crystal	space group	functional	remark	net magnetisation per formula unit [μB]
Bi2MnO6	P-31m, no. 162	GGA-PBEsol	not the ground state	2.65
FeSnF6	R-3	GGA-PBE	-	4.03
Na2OsCl6	R-3	DFT-LDA	other calculations of this phase find no net moment	2.00
Al5Co6Si	Cmmm, no. 65	HSE	other calculations of this phase find no net moment	3.31
PtRu7	Im-3m, no. 229	GGA-PBEsol	another spin order may be lower	3.39
VMoAl3Si	C2	r²SCAN	-	0.00
F4MnPb	Fdd2, no. 43	PBE+U	-	0.00
FeNi4Ru	P-1, no. 2	r²SCAN	-	6.40
F6KMnMo	F-43m, no. 216	GGA-PBE	-	2.00
Al3BaIn	I4mm, no. 107	r²SCAN	-	0.00
Hf4CN3	R-3m	GGA-PBEsol	-	0.00
L12 Ni3Pt	Pm-3m, no. 221	GGA-PBE	-	2.50